We ran hybrid DFT (HSE06) on W2Nb2V3CrC6 in Pm and found that its cell volume (Z = 1) is 145.9 Å³ and its volume per atom is 10.42 Å³. We ran rigid-ion Morse (force field) on Si2GeO6 in C2, No. 5 and found that its cell volume (18 atoms) is 247.4 Å³. When Co2NiP in I-4 is calculated with r2SCAN+rVV10, the cell volume is 338.2 Å³ and the number of formula units Z is 8. We ran DFT (LDA) on Sc2PbSb in Cmcm, No. 63 and found that its cell volume (Z = 4) is 376.6 Å³. We ran PET-OMat-S (machine-learned potential) on Na2NiS2 in Ibam (remark: not the ground state) and found that its cell volume is 397.1 Å³ and its number of atoms in the cell is 20. We ran SevenNet-0 (machine-learned potential) on SrCaCr2O4 in I4/mmm, No. 139 (remark: not the ground state) and found that its cell volume is 219.4 Å³ and its number of formula units Z is 2. We ran DFT-PBEsol on InBiS2 in P-6m2 and found that its cell volume (Z = 1) is 111.5 Å³. When CoPSe in P2_13, No. 198 is calculated with DFT-PBEsol, the cell volume is 168.3 Å³, the number of formula units Z is 4 and the volume per atom is 14.03 Å³.